Computed values

hybrid DFT (HSE06) gives S migration by the vacancy mechanism in SiC (space group F-43m) (3C, on Si's site, paired with a vacancy of Si, charge 0, unpaired electrons: 2) an energy barrier for three-dimensional migration of 4.73 eV and a maximum E_saddle among steps that move the dopant of 1.33 eV.
DFT (r2SCAN) gives interstitial S diffusion in rock-salt MgO (neutral) (remark: this method missed its lab check) a migration barrier in all three dimensions of 1.05 eV.
hybrid DFT (HSE06) predicts that diffusion of the Na_Zn-V_Zn complex in wurtzite ZnO (-3 charge state) (remark: The guest and the vacancy have formal charges of one sign, so they may repel, and be kept together only by the definition; this method missed its lab check) has a diffusion barrier in the (0 0 1) plane of 1.25 eV.
RPA+ on HSE06's orbitals predicts that interstitial N diffusion in zinc-blende GaP (-1 charge state) has a migration barrier in all three dimensions of 1.97 eV.
RPA+ on r²SCAN's orbitals predicts that interstitial B diffusion in zinc-blende GaAs (+1 charge state) has a migration barrier in all three dimensions of 0.65 eV.
r²SCAN on a learned potential's paths gives O vacancy hopping in monoclinic AlNbO4 (ion charge: -2, path: the easiest) an activation energy for migration of 0.84 eV.
DFT (r2SCAN) gives Ca migration by the interstitial mechanism in ZnSe (zinc-blende, charge +2) (remark: this method missed its lab check) a migration barrier in all three dimensions of 1.09 eV.
hybrid DFT (HSE06) gives Ca migration by the interstitial mechanism in HfO2 (space group P21/c) (monoclinic, charge +2) a migration energy in the (-1 0 2) plane of 2.31 eV.
DFT (r2SCAN) gives interstitial H diffusion in fcc Pt (space group Fm-3m, #225) an energy barrier for three-dimensional migration of 0.11 eV.
r²SCAN on a learned potential's paths gives Zn vacancy hopping in Sr2NiZn3 (space group Pmm2, #25) (path: the easiest) an activation energy for migration of 0.70 eV.
DFT (r2SCAN) predicts that Co migration by the interstitial mechanism in AlAs (zinc-blende, charge +1, unpaired electrons: 2) has a migration barrier in all three dimensions of 0.80 eV.